HSE run on monoclinic AgO finished: magnetic moment per formula unit = 0.00 μB
GGA-PBE run on Rh3DyB2 (P6/mmm, no. 191) (remark: 4f moments left out) finished: magnetic moment per formula unit = 0.00 μB
r2SCAN+U run on ScCu2O4 (C2/c, no. 15) finished: magnetic moment per formula unit = 0.00 μB
r2SCAN+rVV10 run on Au2BaSb2 (P21/m, no. 11) finished: magnetic moment per formula unit = 0.00 μB
GGA-PBE run on FeZnO2 (P4/mmm, no. 123) (remark: another spin order may be lower) finished: magnetic moment per formula unit = 4.02 μB
r²SCAN run on La2CoRu (Amm2) finished: magnetic moment per formula unit = 0.00 μB
r²SCAN run on ErGa3 (Pm-3m) (remark: 4f moments left out) finished: magnetic moment per formula unit = 0.00 μB
r²SCAN run on VHgNaO4 (Cmcm, no. 63) finished: magnetic moment per formula unit = 0.00 μB